Calculated properties

Within r2SCAN, Ca2IrAuC [P4/mmm] is found to have an imaginary dielectric function ε2 (interband only) at 3 eV of 7.8 and an imaginary dielectric function ε2 (interband only) at 5 eV of 3.8.

Within r2SCAN, Sc2PtGa2 [P4/mbm] is found to have an imaginary dielectric function ε2 (interband only) at 0.5 eV of 32, an imaginary dielectric function ε2 (interband only) at 0.75 eV of 33, an imaginary dielectric function ε2 (interband only) at 1 eV of 36, an imaginary dielectric function ε2 (interband only) at 1.25 eV of 18, an imaginary dielectric function ε2 (interband only) at 1.5 eV of 14 and an imaginary dielectric function ε2 (interband only) at 2 eV of 16.

Within r2SCAN, GaMg₄Zn₃ [R3̄m] is found to have an imaginary dielectric function ε2 (interband only) at 3 eV of 11 and an imaginary dielectric function ε2 (interband only) at 5 eV of 1.4.

Within r2SCAN, CuIn₈Sr₂ [P4/mmm] is found to have an imaginary dielectric function ε2 (interband only) at 0.5 eV of 111, an imaginary dielectric function ε2 (interband only) at 0.75 eV of 81, an imaginary dielectric function ε2 (interband only) at 1 eV of 47, an imaginary dielectric function ε2 (interband only) at 1.25 eV of 46, an imaginary dielectric function ε2 (interband only) at 1.5 eV of 35 and an imaginary dielectric function ε2 (interband only) at 2 eV of 17.

Within r2SCAN, PdPtRhZr [Pmmm] is found to have an imaginary dielectric function ε2 (interband only) at 0.5 eV of 20, an imaginary dielectric function ε2 (interband only) at 0.75 eV of 24, an imaginary dielectric function ε2 (interband only) at 1 eV of 22, an imaginary dielectric function ε2 (interband only) at 1.25 eV of 18, an imaginary dielectric function ε2 (interband only) at 1.5 eV of 16 and an imaginary dielectric function ε2 (interband only) at 2 eV of 31.

Pd₃Se₂ [R32] was studied in r2SCAN, where its imaginary dielectric function ε2 (interband only) at 0.5 eV equals 23, its imaginary dielectric function ε2 (interband only) at 0.75 eV equals 44, its imaginary dielectric function ε2 (interband only) at 1 eV equals 56, its imaginary dielectric function ε2 (interband only) at 1.25 eV equals 36, its imaginary dielectric function ε2 (interband only) at 1.5 eV equals 21 and its imaginary dielectric function ε2 (interband only) at 2 eV equals 17.

Within r²SCAN+rVV10, AuSiTe [C2/m] is found to have an imaginary dielectric function ε2 (interband only) at 3 eV of 12 and an imaginary dielectric function ε2 (interband only) at 5 eV of 7.2.

Within r2SCAN, MoNb₃Ta₂ [Cmmm] is found to have an imaginary dielectric function ε2 (interband only) at 3 eV of 20 and an imaginary dielectric function ε2 (interband only) at 5 eV of 21.

Within r2SCAN, B₂Mo₂V [P4/mbm] is found to have an imaginary dielectric function ε2 (interband only) at 3 eV of 18 and an imaginary dielectric function ε2 (interband only) at 5 eV of 14.

CN₂O₂Ti₅ [R3̄m] was studied in r2SCAN, where its imaginary dielectric function ε2 (interband only) at 3 eV equals 3.0 and its imaginary dielectric function ε2 (interband only) at 5 eV equals 5.4.

Ca₁₂MgZn₆ [Im3̄] was studied in r2SCAN, where its imaginary dielectric function ε2 (interband only) at 3 eV equals 2.5 and its imaginary dielectric function ε2 (interband only) at 5 eV equals 3.1.

Within r2SCAN, AuPdZn [Cm] is found to have an imaginary dielectric function ε2 (interband only) at 3 eV of 9.8 and an imaginary dielectric function ε2 (interband only) at 5 eV of 5.3.